First-principles data

1. crystalline Sr on a HfO2 substrate: r2SCAN with HSE06 band edges (remark: a learned potential made the glass; doubtful) hole barrier 4.712 eV
2. tetragonal Sc6InSn in P4/mmm, tetragonal: r²SCAN (remark: metallic, and in good metals electrons carry most of the heat) bulk over shear modulus 1.62, longitudinal sound speed 5.21 km/s, transverse sound speed 3.03 km/s, mean sound speed 3.36 km/s, Debye temperature 352 K, minimum lattice thermal conductivity 0.77 W/(m K)
3. orthorhombic V2IrGa in Immm, orthorhombic: r²SCAN nearest neighbours (Ir–Ga) 2.56 Å, nearest neighbours (V–V) 2.56 Å
4. Si0.6Ca0.4O1.6 in contact with GaN: r2SCAN with hybrid band edges (remark: a learned potential made the glass) hole barrier 1.443 eV
5. hexagonal BaPtO3 in P63mc, hexagonal: r²SCAN computed band gap 2.40 eV
6. tetragonal LaCuOSe in P4/nmm, tetragonal, magnesium incorporated on the lanthanum sublattice, in the growth that favours it most: r2SCAN with HSE06 band edges formation energy with Fermi level at valence band top (charge 0) 1.51 eV, formation energy with Fermi level at valence band top (charge -1) 1.55 eV
7. cubic NiAl(110)/orthorhombic Au2O3(110) interface: r2SCAN+rVV10 shortest distance across 1.74 Å, interface dipole -1.01 eV
8. C4N4S4Cl2 in Pbca: r2SCAN+rVV10 shifted to the HSE06 gap computed onset above band gap 0.01 eV, onset of direct absorption at 10 per μm 1.98 eV, efficiency of an ideal solar cell 0.5 μm thick by direct absorption 26.2 %
9. tetragonal ordered InAs0.5P0.5 in I-42d, tetragonal: r2SCAN+rVV10 and r2SCAN electron Frohlich coupling 0.077, electron polaron binding 2.8 meV, electron polaron mass 0.044 m_e, hole Frohlich coupling 0.246, hole polaron binding 8.8 meV, hole polaron mass 0.45 m_e
10. trigonal AgBiMgCl6 in P-31c, trigonal: r2SCAN+rVV10 computed band gap 3.38 eV
11. (010) orthorhombic SrRuO3 surface in C2221, orthorhombic, Sr2O2 termination above 2 O and, on the other side, 2 O termination above Sr: r²SCAN mean surface energy 1.15 J/m², mean tensile surface stress averaged over directions -0.1 N/m
12. triclinic NiCoV4O12 in P1, triclinic: r2SCAN+U mean Bader charge (Ni) 1.44 e, mean Bader charge (Co) 1.52 e, mean Bader charge (V) 2.31 e, mean Bader charge (O) -1.02 e
13. cubic CaAuBi, CB electrons: HSE06 + SOC Seebeck coefficient at 600 K (doping 1e+18 per cm³) -65 μV/K, Seebeck coefficient at 600 K (doping 1e+19 per cm³) -65 μV/K, Seebeck coefficient at 600 K (doping 1e+20 per cm³) -64 μV/K, Seebeck coefficient at 600 K (doping 1e+21 per cm³) -37 μV/K
14. orthorhombic LaPt2Ga in Pnma, orthorhombic: r²SCAN field gradient Vzz (La) 5.31 ×10²¹ V/m², field gradient's asymmetry (La) 0.91, quadrupole coupling size (La) 26.4 MHz, highest NQR line (La) 5.16 MHz, field gradient Vzz (Ga) 7.11 ×10²¹ V/m², field gradient's asymmetry (Ga) 0.02
15. monoclinic Zn2As2O7 in C2/c, monoclinic, silicon incorporated on the arsenic sublattice, site 8f at 0.24 0.02 0.54: r2SCAN with HSE06 band edges (remark: further charges may be stable) transition level above valence band (0/-1) 1.36 eV, transition level below conduction band (0/-1) 2.83 eV
16. ZrN(001)/AgMg(110) interface: r2SCAN+rVV10 work of separation 1.59 J/m², work of adhesion (at most twice the metal's surface energy) 1.59 J/m², contact angle 63 degrees, spacing 2.69 Å